Simulation summary

Calculations on the copper indium molybdenum oxide CuInMo2O8 in C2/c, no. 15 with r²SCAN + SOC (remark: The undoped crystal's own electrons and holes change the coefficient by 10 μV/K or more up to 10¹⁹ per cm³ at 600 K and up to 10²⁰ at 900 K, and the second set's often at heavier doping and lower temperature too. Those values, of which some even have their sign reversed, hang on the gap, and on giving electrons and holes the same relaxation time. r2SCAN usually makes a gap too narrow. HSE06 gives these bands a gap of 1.18 eV) yield an undoped Seebeck coefficient at 300 K in the density-of-states scattering model of -480 μV/K, an undoped Seebeck coefficient at 600 K in the density-of-states scattering model of -299 μV/K and an undoped Seebeck coefficient at 900 K in the density-of-states scattering model of -216 μV/K.
Calculations on barium diselenite in P21/c, no. 14 with r2SCAN meta-GGA yield a Ba-site V_zz of -7.11 ×10²¹ V/m², a (V_xx − V_yy)/V_zz at the Ba site of 0.74, an absolute value of the nuclear quadrupole coupling constant of barium of 40.6 MHz and a position of the highest-frequency peak in the barium NQR spectrum of 22.0 MHz.
With r²SCAN+U, we obtain for CrB2O4 in C2/c, no. 15 (remark: elastically unstable) an elastic tensor component C44 of 105 GPa, an elastic tensor component C55 of 111 GPa, an elastic tensor component C66 of -68.0 GPa, an elastic tensor component C15 of -62.0 GPa, an elastic tensor component C25 of 1.6 GPa and an elastic tensor component C35 of -52.1 GPa.
Calculations on potassium aluminum carbonate hydroxide in Cmcm, no. 63 with r2SCAN meta-GGA yield a static relative permittivity of 5.6.
With r²SCAN+rVV10 with HSE06 band edges, we obtain for F_O in TlLiHPO3 in C2, no. 5 (equilibrated with the material's decomposition phases, lattice site 4c (0.14, 0.19, 0.27)) an E_f(q = +1, E_F = E_VBM) of -1.83 eV, an E_f(q = 0, E_F = E_VBM) of 2.27 eV and an E_f(q = -1, E_F = E_VBM) of 5.07 eV.
Calculations on the radium aluminum bromide RaAl2Br6 in R3, no. 146 with LAK yield a calculated band gap E_g of 3.90 eV.
With HSE06 hybrid DFT, we obtain for the titanium tin telluride Ti4SnTe8 in R-3m, no. 166 a calculated band gap E_g of 0.00 eV.
Calculations on GaTa2C MAX phase ((0001)-plane biaxial strain: -1.2%) with r2SCAN meta-GGA yield an average DOS within approximately ±0.2 eV of the Fermi level of 0.342 states/eV per atom, a strain energy E_s of 4.033 meV/atom and an average in-plane stress (σ_xx + σ_yy)/2 (tensile > 0) of -3.975 GPa.
Calculations on tungsten diselenide in P63mc, no. 186 with r²SCAN+D3(BJ) yield a lowest zone-centre optic mode frequency (negative when imaginary) of 10.86 cm^-1, a lattice thermal conductivity at 300 K, averaged over x, y and z of 36.07 W m⁻¹ K⁻¹, a basal-plane (⊥ c) lattice thermal conductivity at T = 300 K of 53.43 W m⁻¹ K⁻¹ and an isotropic average of the lattice thermal conductivity tensor at 300 K in the absence of isotopic disorder of 38.85 W m⁻¹ K⁻¹. When WSe2 (phase not stated) is measured, the thermal conductivity is 0.05 W/(m K) (along c, record low value, not typical of bulk crystal) and the thermal conductivity is 40 W/(m K) (in the basal plane, 298 K, two-dimensional sample).
With HSE06 hybrid DFT, we obtain for Mo_V in columbite-type magnesium metavanadate (remark: further charges may be stable) a (0/+) thermodynamic transition level above the valence band edge of 2.36 eV and a (0/+) thermodynamic transition level below the conduction band edge of 1.20 eV.
With r2SCAN meta-GGA, we obtain for PtGeAs in P21/c, no. 14 a mean atoms-in-molecules (AIM) charge on Pt of -0.60 e, a mean atoms-in-molecules (AIM) charge on Ge of 0.60 e and a mean atoms-in-molecules (AIM) charge on As of 0.00 e.
Calculations on conduction electrons in yttrium calcium oxoborate in Cm, no. 8 with HSE06 + SOC yield a Seebeck coefficient at 900 K and a carrier concentration of 1e+18 cm⁻³ of -591 μV/K, a Seebeck coefficient at 900 K and a carrier concentration of 1e+19 cm⁻³ of -394 μV/K, a Seebeck coefficient at 900 K and a carrier concentration of 1e+20 cm⁻³ of -208 μV/K and a Seebeck coefficient at 900 K and a carrier concentration of 1e+21 cm⁻³ of -70 μV/K.
With DFT (PBEsol), we obtain for In4Ga2N3As3 in Pmm2, no. 25 a bulk modulus of 90 GPa.
Calculations on Mg_Pr in Pr2(HPO3)3·H2O in P21/c, no. 14 (Wyckoff position 4e at (0.32, 0.08, 0.27)) with r²SCAN with HSE06 band edges (remark: further charges may be stable; 4f levels left out) yield a (-/0) thermodynamic transition level above the valence band edge of 1.76 eV and a (-/0) thermodynamic transition level below the conduction band edge of 5.67 eV.
With HSE06 hybrid DFT, we obtain for the vanadium cobalt silicide V6CoSi7 in P4/mmm, no. 123 a formation enthalpy of -0.32 eV/atom.
Calculations on P-62m CaP(10-10) on F-43m BP(110) with r²SCAN+rVV10 yield a work of separation of 1.76 J/m², a shortest film–substrate distance of 2.05 Å and an interface dipole of -2.72 eV.